{"formula": "Al2HoNi", "sg": "Cmcm, #63", "xc": "r2SCAN meta-GGA", "bulk modulus [GPa]": 101}
{"formula": "SbTe2Tl", "sg": "R3m, #160", "xc": "r2SCAN meta-GGA", "bulk modulus [GPa]": 30}
{"formula": "NaS2Si", "sg": "P2/m, #10", "xc": "r2SCAN+rVV10", "bulk modulus [GPa]": 33}
{"formula": "HKP", "sg": "P1, #1", "xc": "DFT (PBEsol)", "bulk modulus [GPa]": 11}
{"formula": "C3H10Br3HgN", "sg": "P21/c, #14", "xc": "r2SCAN+rVV10", "bulk modulus [GPa]": 11}
{"formula": "Hg2Ge2As3P", "sg": "C2", "xc": "r2SCAN+rVV10", "bulk modulus [GPa]": 67}
{"formula": "HfRuTi", "sg": "Cmcm, #63", "xc": "MACE-MPA-0 (machine-learned potential)", "bulk modulus [GPa]": 157}
{"formula": "O4SbSc", "sg": "P21/c, #14", "xc": "r2SCAN meta-GGA", "bulk modulus [GPa]": 195}
{"formula": "La4O19Rh6", "sg": "I23, #197", "xc": "r2SCAN meta-GGA", "bulk modulus [GPa]": 129}
{"formula": "Cd2Hg3Se8Zn3", "sg": "P3m1, #156", "xc": "DFT (PBEsol)", "bulk modulus [GPa]": 54}
{"formula": "Mg3CrV2F12", "sg": "P-1", "xc": "r2SCAN meta-GGA", "bulk modulus [GPa]": 98}
{"formula": "Sr8Y", "sg": "I4/mmm", "xc": "r2SCAN meta-GGA", "bulk modulus [GPa]": 14}
{"formula": "Sr2GdNbO6", "sg": "P21/c", "xc": "r2SCAN meta-GGA", "bulk modulus [GPa]": 144}
{"formula": "TaRuCu3Pt", "sg": "Cc", "xc": "PET-MAD-S 1.6 (machine-learned potential)", "bulk modulus [GPa]": 211}
{"formula": "Pt5ScSn5Zr4", "sg": "R3m, #160", "xc": "r2SCAN meta-GGA", "bulk modulus [GPa]": 140}
{"formula": "Au4Ga", "sg": "Cmmm, #65", "xc": "r2SCAN meta-GGA", "bulk modulus [GPa]": 122}